cubic VFeCoGa (F-43m, #216), +0.8% biaxial strain in the (001) plane; PBEsol+DMFT; electronic specific-heat coefficient γ 27.388 mJ/(mol K²)
KSbO3-type Bi3Ru3O11; r2SCAN; S_vib at 50 K 44 J/(mol K); S_vib at 100 K 114 J/(mol K); S_vib at 200 K 253 J/(mol K); S_vib at 298 K 374 J/(mol K); S_vib at 600 K 631 J/(mol K); S_vib at 1000 K 838 J/(mol K)
orthorhombic RuW7S16 (Amm2, #38); r²SCAN+rVV10, harmonic, at constant volume; harmonic phonon specific heat Cph at 298 K using the r2SCAN functional 506 J/(mol K)
monoclinic La2Pd2Ag3 (C2/m, #12); r2SCAN; formation energy relative to the convex hull 36 meV per atom; E_coh 4.03 eV per atom; total DOS at the Fermi energy 0.41 per eV per atom; band value of the electronic specific heat coefficient 6.86 mJ/(mol K²); density 8.74 g cm⁻³
tetragonal Cu2MgSbSe4 (I-42m, #121); r²SCAN+rVV10; formation energy relative to the convex hull 98 meV per atom; E_coh 3.40 eV per atom; total DOS at the Fermi energy 0.44 per eV per atom; band value of the electronic specific heat coefficient 8.40 mJ/(mol K²); density 5.01 g cm⁻³; DFT+SOC formation energy -0.439 eV per atom
monoclinic Fe3RuP4 (C2, #5); PBEsol+DMFT; electronic specific-heat coefficient γ 13.744 mJ/(mol K²)
Ca2MoCu (Pmma); PET-OMat, harmonic, on a structure that the potential relaxed and DFT didn't; upper-to-lower edge frequency ratio of the lowest phonon band gap (machine-learning potential, 1 if no gap) 1; vibrational zero-point energy calculated with a machine learning force field 24.7 meV per atom; harmonic lattice entropy at 298 K from ML force field phonons 154.0 J/(mol K)
tetragonal Y5Si2B8 (P4/mbm, #127); r²SCAN, quasi-harmonic to first order, at constant pressure, with the electrons' part, if any; r2SCAN isobaric heat capacity at room temperature 274 J/(mol K)
LiSbS2 (C2/c); r2SCAN; S_vib at 50 K 20.8 J/(mol K); S_vib at 100 K 54.4 J/(mol K); S_vib at 200 K 107.2 J/(mol K); S_vib at 298 K 143.6 J/(mol K); S_vib at 600 K 210.8 J/(mol K); S_vib at 1000 K 261.2 J/(mol K)
hexagonal Nb3C2S (P63/mmc, #194); r2SCAN; formation energy relative to the convex hull 69 meV per atom; E_coh 7.05 eV per atom; total DOS at the Fermi energy 0.36 per eV per atom; band value of the electronic specific heat coefficient 5.04 mJ/(mol K²); density 7.29 g cm⁻³
tetragonal TlIO4 (I41/a, #88); r2SCAN; S_vib at 50 K 40.2 J/(mol K); S_vib at 100 K 85.2 J/(mol K); S_vib at 200 K 149.4 J/(mol K); S_vib at 298 K 194.4 J/(mol K); S_vib at 600 K 285.6 J/(mol K); S_vib at 1000 K 358.2 J/(mol K)
tetragonal IrPdZn5 (P4/mmm, #123); r2SCAN; formation energy relative to the convex hull 98 meV per atom; E_coh 2.91 eV per atom; total DOS at the Fermi energy 0.31 per eV per atom; band value of the electronic specific heat coefficient 5.11 mJ/(mol K²); density 9.82 g cm⁻³; DFT+SOC formation energy -0.245 eV per atom
tetragonal TiSe (P4/mmm, #123); PBEsol+DMFT; electronic specific-heat coefficient γ 1.946 mJ/(mol K²)
tetragonal Zr3Tc2Al (P4/mmm, #123); r2SCAN; formation energy relative to the convex hull 0.0 meV per atom; E_coh 6.03 eV per atom; total DOS at the Fermi energy 0.45 per eV per atom; band value of the electronic specific heat coefficient 6.42 mJ/(mol K²); density 7.54 g cm⁻³
orthorhombic Na2HPO3·5H2O (Pmn21, #31); r²SCAN+rVV10; heat capacity at constant volume (50 K) 53 J/(mol K); heat capacity at constant volume (100 K) 130 J/(mol K); heat capacity at constant volume (200 K) 222 J/(mol K); heat capacity at constant volume (298 K) 282 J/(mol K); heat capacity at constant volume (600 K) 381 J/(mol K); heat capacity at constant volume (1000 K) 440 J/(mol K)
orthorhombic Zr2CoRh (Pmc21, #26); r2SCAN; formation energy relative to the convex hull 75 meV per atom; E_coh 5.91 eV per atom; total DOS at the Fermi energy 0.47 per eV per atom; band value of the electronic specific heat coefficient 4.40 mJ/(mol K²); density 8.30 g cm⁻³
Zr8C3ON3 (R-3m); r2SCAN; formation energy relative to the convex hull 86 meV per atom; E_coh 7.26 eV per atom; total DOS at the Fermi energy 0.48 per eV per atom; band value of the electronic specific heat coefficient 16.9 mJ/(mol K²); density 6.86 g cm⁻³
orthorhombic Sr4Ni3As (Pmm2, #25); PBEsol+DMFT; electronic specific-heat coefficient γ 13.472 mJ/(mol K²)
tetragonal Ce4PuN5 (I4/mmm, #139); r2SCAN; formation energy relative to the convex hull 16 meV per atom; E_coh 5.97 eV per atom; total DOS at the Fermi energy 0.83 per eV per atom; band value of the electronic specific heat coefficient 19.7 mJ/(mol K²); density 9.03 g cm⁻³; DFT+SOC formation energy -1.670 eV per atom
NiAu, (001)-oriented film, about 14 Å thick, with Pd for the outermost Au; PBEsol+DMFT; electronic specific-heat coefficient γ 35.42 mJ/(mol K²)
monoclinic La3Mg7Zn4 (C2/m, #12); r2SCAN; formation energy relative to the convex hull 35 meV per atom; E_coh 2.33 eV per atom; total DOS at the Fermi energy 0.69 per eV per atom; band value of the electronic specific heat coefficient 22.7 mJ/(mol K²); density 4.24 g cm⁻³
monoclinic VPt2Al3 (C2/m, #12); PET-OMat, harmonic, at constant volume, on a structure that the potential relaxed and DFT didn't; harmonic heat capacity at 298 K by a learned potential 136.2 J/(mol K)
tetragonal TiAgAl2 (I-4m2, #119), (100) facet, 3.9 Å film; PBEsol+DMFT; electronic specific-heat coefficient γ 24.612 mJ/(mol K²)
tetragonal LaMn2AlGaC (P4mm, #99); PBEsol+DMFT; electronic specific-heat coefficient γ 33.702 mJ/(mol K²)
Ti2Pd9Zn (P4/mmm); r2SCAN; formation energy relative to the convex hull 3 meV per atom; E_coh 4.55 eV per atom; total DOS at the Fermi energy 0.57 per eV per atom; band value of the electronic specific heat coefficient 16.1 mJ/(mol K²); density 10.53 g cm⁻³
tetragonal CaScPt2 (P4/mmm, #123); r2SCAN; formation energy relative to the convex hull 0.0 meV per atom; E_coh 5.52 eV per atom; total DOS at the Fermi energy 0.44 per eV per atom; band value of the electronic specific heat coefficient 4.16 mJ/(mol K²); density 10.22 g cm⁻³; DFT+SOC formation energy -1.113 eV per atom
non-crystalline Si-La-B-Ge-O (cation ratio Si:La:B:Ge = 50:21:19:10); r²SCAN+rVV10 (remark: a learned potential made the glass); S_vib(300 K) 2.01 k_B per atom; ZPVE 95.8 meV per atom
trigonal Sr6Rh2Pt (P-31m, #162); r2SCAN; formation energy relative to the convex hull 62 meV per atom; E_coh 3.35 eV per atom; total DOS at the Fermi energy 0.45 per eV per atom; band value of the electronic specific heat coefficient 9.45 mJ/(mol K²); density 4.73 g cm⁻³; DFT+SOC formation energy -0.296 eV per atom
orthorhombic Ti5Al (Cmmm, #65); r2SCAN; formation energy relative to the convex hull 38 meV per atom; E_coh 4.66 eV per atom; total DOS at the Fermi energy 0.80 per eV per atom; band value of the electronic specific heat coefficient 11.28 mJ/(mol K²); density 4.34 g cm⁻³
monoclinic CrV3P4 (Pm, #6), on the lattice of CrMn3P4; PBEsol+DMFT; electronic specific-heat coefficient γ 14.536 mJ/(mol K²)
cristobalite-type BAsO4 (I-4, #82); r²SCAN, quasi-harmonic to first order, at constant pressure, with the electrons' part, if any; r2SCAN isobaric heat capacity at room temperature 87.6 J/(mol K)
Cu4CrSe4 (I-42m); r2SCAN; formation energy relative to the convex hull 89 meV per atom; E_coh 3.53 eV per atom; total DOS at the Fermi energy 0.32 per eV per atom; band value of the electronic specific heat coefficient 6.75 mJ/(mol K²); density 5.91 g cm⁻³